Calculated properties

optB86b-vdW predicts that the Ni-Pd-In compound NiPdIn2 in #25 has a DOS within ~0.4 eV of EF of 0.420 states/eV per atom.
DFT (PBEsol) gives a Si dopant on a Ga site in Ti-Ga compound Ti2Ga in #139 (1 in 9) a DOS within ~0.4 eV of EF of 0.909 states/eV per atom.